[r²SCAN+U+rVV10] YAcNi2O5 in P4/mmm: unit cell volume = 108.4 Å³, number of formula units Z = 1
[DFT-r2SCAN] Bi₄O₇ in P1̄, no. 2: unit-cell volume (Z = 2) = 343.9 Å³
[rVV10] Se₂I₂BrCl in P1, no. 1: volume of the conventional unit cell = 216.9 Å³, number of formula units Z = 1, volume per atom = 36.14 Å³
[DFT-PBEsol] PtNiCuAl₃ in P3m1, no. 156: unit-cell volume = 77.97 Å³, number of formula units Z = 1
[r²SCAN+rVV10] C₂₀H₂₀N₂O₆ in P1̄, no. 2: unit-cell volume (48 atoms) = 412.8 Å³
[DFT-r2SCAN] Ni₅AgIn₉ in P31m, no. 157: unit cell volume (Z = 1) = 274.4 Å³
[DFT-PBEsol] TaTi3Ru4 in Im-3m: volume of the conventional unit cell (Z = 2) = 231.9 Å³, volume per atom = 14.49 Å³
[MACE-MPA-0 (machine-learned potential)] ReO₃ in P6₃22, no. 182: unit cell volume = 95.79 Å³, number of formula units Z = 2
[DFT-r2SCAN] MnPdN in P4/mmm: unit cell volume = 34.29 Å³, number of formula units Z = 1
[DFT-r2SCAN] ZrSnO4 in Cmmm: unit-cell volume = 150.2 Å³, number of atoms in the cell = 12
[rev-vdW-DF2] W₃N in P6₃22, no. 182: cell volume (8 atoms) = 106.0 Å³
[MACE-MPA-0 (machine-learned potential)] IrCr₂PO₈ in Cmmm, no. 65: unit cell volume (Z = 2) = 236.1 Å³